r2SCAN+rVV10 run on monoclinic Bi2SrO4 in C2/m, monoclinic finished: avg. Bader vol. (Sr) = 16.9 Å3, avg. Bader vol. (Bi) = 23.1 Å3, avg. Bader vol. (O) = 15.3 Å3
r2SCAN+U run on triclinic Hf2CrNaF11 in P-1, triclinic finished: avg. Bader vol. (Na) = 8.5 Å3, avg. Bader vol. (Cr) = 10.6 Å3, avg. Bader vol. (Hf) = 9.4 Å3, avg. Bader vol. (F) = 15.8 Å3
DFT (r2SCAN) run on K3EuSi3O8(OH)2 in Pnma finished: avg. Bader vol. (K) = 20.3 Å3, avg. Bader vol. (Eu) = 15.4 Å3, avg. Bader vol. (H) = 1.5 Å3, avg. Bader vol. (Si) = 2.8 Å3, avg. Bader vol. (O) = 17.8 Å3
DFT (r2SCAN) run on trigonal Ga3Mg2Y in P-3m1, trigonal finished: avg. Bader vol. (Y) = 16.5 Å3, avg. Bader vol. (Mg) = 6.9 Å3, avg. Bader vol. (Ga) = 29.9 Å3
DFT (r2SCAN) run on tetragonal FeCu4Se4 in I-42m, tetragonal finished: avg. Bader vol. (Cu) = 14.2 Å3, avg. Bader vol. (Fe) = 11.6 Å3, avg. Bader vol. (Se) = 26.0 Å3
DFT (r2SCAN) run on tetragonal Mg2ScLa3 in P4/mmm, tetragonal finished: avg. Bader vol. (La) = 32.8 Å3, avg. Bader vol. (Sc) = 32.5 Å3, avg. Bader vol. (Mg) = 29.1 Å3
DFT (r2SCAN) run on CaPd3P2 in C2/m finished: avg. Bader vol. (Ca) = 13.1 Å3, avg. Bader vol. (Pd) = 17.1 Å3, avg. Bader vol. (P) = 17.6 Å3
DFT (r2SCAN) run on ScRh4ZnGa2 in P4/mmm finished: avg. Bader vol. (Sc) = 9.1 Å3, avg. Bader vol. (Rh) = 17.2 Å3, avg. Bader vol. (Zn) = 10.5 Å3, avg. Bader vol. (Ga) = 11.9 Å3
DFT (r2SCAN) run on orthorhombic Ru4MnV3 in Pmmm, orthorhombic finished: avg. Bader vol. (V) = 9.2 Å3, avg. Bader vol. (Mn) = 10.4 Å3, avg. Bader vol. (Ru) = 17.4 Å3
r2SCAN+rVV10 run on rhombohedral polonium finished: avg. Bader vol. (Po) = 36.4 Å3
DFT (r2SCAN) run on tetragonal GaCu2YGe in P4/nmm, tetragonal finished: avg. Bader vol. (Y) = 15.6 Å3, avg. Bader vol. (Cu) = 15.3 Å3, avg. Bader vol. (Ga) = 17.0 Å3, avg. Bader vol. (Ge) = 19.8 Å3
DFT (r2SCAN) run on orthorhombic AuAg6Ge in Amm2, orthorhombic finished: avg. Bader vol. (Ag) = 16.9 Å3, avg. Bader vol. (Au) = 20.0 Å3, avg. Bader vol. (Ge) = 17.2 Å3
r2SCAN+rVV10 run on monoclinic HgTlIBr2 in P21/m, monoclinic finished: avg. Bader vol. (Tl) = 32.3 Å3, avg. Bader vol. (Hg) = 25.1 Å3, avg. Bader vol. (I) = 46.4 Å3, avg. Bader vol. (Br) = 36.0 Å3
DFT (r2SCAN) run on triclinic barium metagermanate in P-1, triclinic finished: avg. Bader vol. (Ba) = 25.4 Å3, avg. Bader vol. (Ge) = 8.2 Å3, avg. Bader vol. (O) = 17.3 Å3
DFT (r2SCAN) run on tetragonal MnMo4 in I4/m, tetragonal finished: avg. Bader vol. (Mo) = 16.0 Å3, avg. Bader vol. (Mn) = 12.4 Å3
r2SCAN+U run on trigonal CrMgAgF6 in P-31c, trigonal finished: avg. Bader vol. (Ag) = 20.2 Å3, avg. Bader vol. (Mg) = 4.5 Å3, avg. Bader vol. (Cr) = 7.5 Å3, avg. Bader vol. (F) = 14.7 Å3
DFT (r2SCAN) run on La2Ni4Ga3 in Cmce finished: avg. Bader vol. (La) = 20.5 Å3, avg. Bader vol. (Ni) = 15.2 Å3, avg. Bader vol. (Ga) = 16.3 Å3
DFT (r2SCAN) run on tetragonal Cu2AgPS4 in I-42m, tetragonal finished: avg. Bader vol. (Ag) = 20.4 Å3, avg. Bader vol. (Cu) = 13.5 Å3, avg. Bader vol. (P) = 11.3 Å3, avg. Bader vol. (S) = 22.2 Å3
DFT (r2SCAN) run on hexagonal Hf4C2SbAs in P-6m2, hexagonal finished: avg. Bader vol. (Hf) = 13.0 Å3, avg. Bader vol. (C) = 14.9 Å3, avg. Bader vol. (Sb) = 27.8 Å3, avg. Bader vol. (As) = 22.9 Å3
DFT (r2SCAN) run on orthorhombic Rh2B in Fdd2, orthorhombic finished: avg. Bader vol. (Rh) = 14.4 Å3, avg. Bader vol. (B) = 6.5 Å3
DFT (r2SCAN) run on orthorhombic InRhEu in Pnma, orthorhombic finished: avg. Bader vol. (Eu) = 19.9 Å3, avg. Bader vol. (Rh) = 25.5 Å3, avg. Bader vol. (In) = 22.1 Å3
DFT (r2SCAN) run on orthorhombic Al5MgSc2 in Amm2, orthorhombic finished: avg. Bader vol. (Sc) = 12.4 Å3, avg. Bader vol. (Mg) = 6.3 Å3, avg. Bader vol. (Al) = 22.4 Å3
r2SCAN+U run on monoclinic Fe5Co3CaSr7O24 in Cm, monoclinic finished: avg. Bader vol. (Sr) = 15.0 Å3, avg. Bader vol. (Ca) = 12.0 Å3, avg. Bader vol. (Co) = 6.9 Å3, avg. Bader vol. (Fe) = 6.6 Å3, avg. Bader vol. (O) = 11.8 Å3
DFT (r2SCAN) run on Sr2NiPt3Ge4 in P-4m2 finished: avg. Bader vol. (Sr) = 17.5 Å3, avg. Bader vol. (Ni) = 15.7 Å3, avg. Bader vol. (Pt) = 24.5 Å3, avg. Bader vol. (Ge) = 17.0 Å3
DFT (r2SCAN) run on SrPdIn3 in I4mm finished: avg. Bader vol. (Sr) = 20.9 Å3, avg. Bader vol. (Pd) = 26.4 Å3, avg. Bader vol. (In) = 27.1 Å3
DFT (r2SCAN) run on monoclinic Co2Y3Si4 in C2/m, monoclinic finished: avg. Bader vol. (Y) = 15.2 Å3, avg. Bader vol. (Co) = 15.2 Å3, avg. Bader vol. (Si) = 20.8 Å3
DFT (r2SCAN) run on LaAu3Si in I4mm finished: avg. Bader vol. (La) = 21.6 Å3, avg. Bader vol. (Au) = 23.5 Å3, avg. Bader vol. (Si) = 12.6 Å3
DFT (r2SCAN) run on monoclinic In3Ag2La2 in C2/m, monoclinic finished: avg. Bader vol. (La) = 25.3 Å3, avg. Bader vol. (Ag) = 25.1 Å3, avg. Bader vol. (In) = 26.4 Å3
r2SCAN+rVV10 run on orthorhombic NiPS in Pbcn, orthorhombic finished: avg. Bader vol. (Ni) = 12.2 Å3, avg. Bader vol. (P) = 14.7 Å3, avg. Bader vol. (S) = 19.8 Å3
DFT (r2SCAN) run on Sc3Ir2Ga4 in C2/m finished: avg. Bader vol. (Sc) = 10.8 Å3, avg. Bader vol. (Ir) = 25.3 Å3, avg. Bader vol. (Ga) = 17.5 Å3
DFT (r2SCAN) run on tetragonal Pt9Mn2W in P4/mmm, tetragonal finished: avg. Bader vol. (W) = 12.4 Å3, avg. Bader vol. (Mn) = 9.8 Å3, avg. Bader vol. (Pt) = 16.6 Å3
DFT (r2SCAN) run on orthorhombic In4Rh2Zr5 in Pbam, orthorhombic finished: avg. Bader vol. (Zr) = 16.3 Å3, avg. Bader vol. (Rh) = 22.8 Å3, avg. Bader vol. (In) = 24.8 Å3